Calculated properties

- InGa4P3As2 (R3m), ε_[11-20] = +0.5%, uniaxial: GGA-PBEsol V/N 22 A^3/atom
- Ba2Au3ZnGe4 (P-4m2): r²SCAN n(Ba 5p) per atom summed over filled states 6.0, occupied Ba 5p band center relative to the Fermi level -13.41 eV, n(Au 5d) per atom summed over filled states 9.6, occupied Au 5d band center relative to the Fermi level -5.00 eV, n(Zn 3d) per atom summed over filled states 10, occupied Zn 3d band center relative to the Fermi level -7.37 eV
- LiAl6Sb6Br (Pmn21): r2SCAN+rVV10 bulk modulus B_0 47 GPa
- CaHgF4 (P4/mmm): BLYP minimum optical phonon frequency ω_min at the Γ point (imaginary modes negative) 119.2 cm-1
- barium metatantalate (P-31m): GGA-PBEsol bulk modulus B_0 96 GPa
- TlUO3 (Pm-3m): r2SCAN+U average Bader volume per Tl atom 25.0 Å³, average Bader volume per U atom 15.1 Å³, average Bader volume per O atom 13.7 Å³
- Cs3IrF7 (P4/mbm): r²SCAN opposite-spin valence band edge below the VBM 0.30 eV, absolute difference between majority- and minority-spin CBM energies 2.83 eV
- VRh (Cmmm), +3% biaxial strain in the (100) plane: HISS density of states N(E) averaged over approximately E_F ± 0.2 eV 0.288 states/eV per atom, mean magnitude of the group velocity on the Fermi surface 2.623 10⁵ m/s, strain energy 37.46 meV per atom, direction-averaged in-plane stress σ_ip (positive for tension) 14.20 GPa
- Pd6Cu2B (Fm-3m), +3% isotropic strain within the (001) plane: HSE06 density of states N(E) averaged over approximately E_F ± 0.2 eV 0.259 states/eV per atom
- InSeF (C2/m): PBEsol+D3(BJ) (remark: doubtful) orientationally averaged effective hole mass (harmonic average) 0.732 mₑ
- Sn2Ge3C (P3m1): LDA density of states N(E) averaged over approximately E_F ± 0.2 eV 0.137 states/eV per atom
- EuHfO3 (Imma): HSE06 calculated lowest direct bandgap 2.18 eV
- Fe3Mo5N8 (C2/m): r²SCAN plasma frequency 2.11 eV, RMS Fermi velocity 2.97 ×10⁵ m/s, product of resistivity and mean free path 38.4 ×10⁻¹⁶ Ω m², minimum plasma frequency 0.82 eV, maximum plasma frequency 3.42 eV, resistivity–mean free path product along the best axis 15.8 ×10⁻¹⁶ Ω m²
- Ag(001)/LaAlO3(10−14) stack: r2SCAN+rVV10 (remark: this method failed a lab check: a work of adhesion's change between two substrates) work of separation (WoS) 0.83 J/m^2, work of adhesion (limited to the metal's work of cohesion) 0.83 J/m^2, Young contact angle θ_Y 111 °
- Ca(H2PO4)2·H2O (P-1): r2SCAN+rVV10 elastic shear modulus 20.7 GPa, Young's modulus (Y) 53.8 GPa, transverse contraction ratio 0.30, ρ_calc 2.29 g/cm3, hydrostatic bulk modulus 43.2 GPa, elastic anisotropy index Aᵁ 1.7 [experimental value: density 2.22 g/cm³ (triclinic, 289 K)]
- realgar (As4S4) (P21/c), (110) surface: r2SCAN+rVV10 E_surf 0.2 J/m^2
- Li3RhH4 (Cmcm): HSE06 + SOC electrical conductivity per relaxation time σ/τ of the undoped material at 600 K 0.0017 ×10¹⁸ per Ω m s, electrical conductivity per relaxation time σ/τ of the undoped material at 900 K 0.073 ×10¹⁸ per Ω m s
- melt-quenched amorphous Ge0.1Te0.9O2: r2SCAN+rVV10 (remark: a learned potential made the glass) average Born effective charge of Ge 4.17 e, average Born effective charge of O -2.19 e, average Born effective charge of Te 4.40 e
- copper bismuth oxide (I4cm), for T = 600 K: r²SCAN κ_L along a in a single 100 nm grain 2.1 W/(m·K), lattice thermal conductivity along the b axis within a single 100 nm grain 2.1 W/(m·K), intragrain lattice thermal conductivity along c for a grain size of 100 nm 2.8 W/(m·K)
- HfZr3CN3 (P3m1): HISS+SOC density of states N(E) averaged over approximately E_F ± 0.2 eV 0.209 states/eV per atom
- Cu2CdIn2Se5 (Cm), +0.8% isotropic strain within the (001) plane: HSE06 V/N 26 A^3/atom
- CaNi2Sb2 (P4/nmm): r²SCAN DOS at E_F with SOC 0.55 per eV per atom
- Ta3Nb4Zn (P4/mmm): r²SCAN real part of the dielectric function at 633 nm -7.5, Im(ε) at 633 nm 21
- CaSb10O10S6 (C2/c), Eu on Ca's site: r2SCAN with HSE06 band edges (remark: The perfect crystal gains by a distortion that a defect or a carrier set off in another calculation, so it is probably unstable at 0 K, and these numbers are for the undistorted form) donor level (+/0) above E_v 1.27 eV, donor ionization energy (+/0) 1.24 eV, acceptor ionization energy (0/−) 2.13 eV, acceptor level (0/−) below E_c 0.37 eV